First-principles data

CuMgCa2Ba (P4/mmm) by r²SCAN -> ρλ figure of merit along the worst transport axis 28.7 ×10⁻¹⁶ Ω m², spin polarization P of the electric current -18 %
Cr2W6V3 (C2/m) by r²SCAN -> ρλ figure of merit along the worst transport axis 19.9 ×10⁻¹⁶ Ω m²
SnAg5Mg6 (Immm) by r²SCAN -> ρλ figure of merit along the worst transport axis 15.7 ×10⁻¹⁶ Ω m²
Au3RhNb12 (Pmmm) by r²SCAN -> ρλ figure of merit along the worst transport axis 14.9 ×10⁻¹⁶ Ω m²
Al5Zn2Hf (C2/m) by r²SCAN -> ρλ figure of merit along the worst transport axis 16.2 ×10⁻¹⁶ Ω m²
SnAl2Zn2 (I4/mmm) by r²SCAN -> ρλ figure of merit along the worst transport axis 9.99 ×10⁻¹⁶ Ω m²
Ag3In (P63/mmc) by r²SCAN -> ρλ figure of merit along the worst transport axis 10.4 ×10⁻¹⁶ Ω m²
RuFeHf2 (P4/mmm) by r²SCAN -> ρλ figure of merit along the worst transport axis 29.5 ×10⁻¹⁶ Ω m²
Au2NpSi2 (I4/mmm) by r²SCAN -> ρλ figure of merit along the worst transport axis 22.7 ×10⁻¹⁶ Ω m²
Al5ZnBa5 (P-6m2) by r²SCAN -> ρλ figure of merit along the worst transport axis 90.3 ×10⁻¹⁶ Ω m²
Ti6PdC4 (Cmcm) by r²SCAN -> ρλ figure of merit along the worst transport axis 49.7 ×10⁻¹⁶ Ω m²
V2Mo4Al3C3 (C2/c) by r²SCAN -> ρλ figure of merit along the worst transport axis 27.5 ×10⁻¹⁶ Ω m²
ZnPdSc (I4mm) by r²SCAN -> ρλ figure of merit along the worst transport axis 30.6 ×10⁻¹⁶ Ω m²
AgPt5Pd2 (Pbam) by r²SCAN -> ρλ figure of merit along the worst transport axis 9.73 ×10⁻¹⁶ Ω m²
Rh2BaAsP (I4mm) by r²SCAN -> ρλ figure of merit along the worst transport axis 18.4 ×10⁻¹⁶ Ω m²
Cu2SrSbAs (P4/nmm) by r²SCAN -> ρλ figure of merit along the worst transport axis 62.6 ×10⁻¹⁶ Ω m²
Ca3Pd (Pnma) by r²SCAN -> ρλ figure of merit along the worst transport axis 35.2 ×10⁻¹⁶ Ω m²
Sn2Mg4La (P42/mnm) by r²SCAN -> ρλ figure of merit along the worst transport axis 28.1 ×10⁻¹⁶ Ω m²
Ca2Ag4In3 (Cmce) by r²SCAN -> ρλ figure of merit along the worst transport axis 18.0 ×10⁻¹⁶ Ω m²
Ti2Cu3 (P4/nmm) by r²SCAN -> ρλ figure of merit along the worst transport axis 73.4 ×10⁻¹⁶ Ω m²
Au8AgGe2 (C2/m) by r²SCAN -> ρλ figure of merit along the worst transport axis 18.3 ×10⁻¹⁶ Ω m²
Ti3Ta2B6 (Cmmm) by r²SCAN -> ρλ figure of merit along the worst transport axis 25.5 ×10⁻¹⁶ Ω m²
Cu4Y3La (P4/mmm) by r²SCAN -> ρλ figure of merit along the worst transport axis 13.1 ×10⁻¹⁶ Ω m²
TaCaB4 (P6/mmm) by r²SCAN -> ρλ figure of merit along the worst transport axis 20.3 ×10⁻¹⁶ Ω m²